Simulation summary

r²SCAN+SOC run on Cd3Hg4STe6 (space group Cm), lithium-on-mercury substitution (site 4 of 4), 12.5% Li doping finished: calculated widest band gap in the vicinity of the Fermi level = 0.238 eV, calculated electronic gap between occupied and empty levels = 0.000 eV
DFT (r2SCAN) run on Zn2TiO4 (space group P4322), bismuth-on-zinc substitution (6-fold site), substituted fraction x = 1/8 finished: calculated widest band gap in the vicinity of the Fermi level = 1.511 eV, calculated electronic gap between occupied and empty levels = 0.000 eV; vs observed: undoped Zn2TiO4 (cubic inverse spinel, Fd-3m): optical gap = 3.56 eV (direct Tauc plot, phase assigned within multiphase powder, diffuse reflectance Tauc plot)
hybrid DFT (HSE06) run on Ag2HgSiSe2Te2 (space group C2), neutral copper at an interstitial site, 32-site supercell finished: calculated widest band gap in the vicinity of the Fermi level = 0.722 eV, calculated electronic gap between occupied and empty levels = 0.000 eV
DFT (PBEsol) run on LaB3O6 (space group C2/c), indium-on-boron substitution (3-fold site), substituted fraction x = 1/12 (remark: doubtful: the cell isn't fully relaxed) finished: calculated widest band gap in the vicinity of the Fermi level = 4.031 eV, calculated electronic gap between occupied and empty levels = 4.031 eV
DFT (PBEsol) run on Cs2LiMnH6 (space group P-3) finished: calculated widest band gap in the vicinity of the Fermi level = 1.048 eV, calculated electronic gap between occupied and empty levels = 0.173 eV
r²SCAN+D3(BJ)-ATM run on MgZn2Te3 (space group Cmc21), neutral zinc antisite on the magnesium site, 24-site supercell finished: calculated widest band gap in the vicinity of the Fermi level = 1.933 eV, calculated electronic gap between occupied and empty levels = 1.933 eV
DD-PBE0 run on CsVCl6 (space group F-43m), molybdenum-on-vanadium substitution, substituted fraction x = 1/4 (remark: doubtful) finished: calculated widest band gap in the vicinity of the Fermi level = 2.531 eV, calculated electronic gap between occupied and empty levels = 2.531 eV
PBEsol0 run on Sr3MnN3 (space group Cmcm), neutral strontium vacancy (site 2 of 2), 28-site supercell finished: calculated widest band gap in the vicinity of the Fermi level = 0.743 eV, calculated electronic gap between occupied and empty levels = 0.743 eV, total spin moment per cell = 0.000 Bohr magnetons, maximum spin magnetic moment on a single atom = 1.823 Bohr magnetons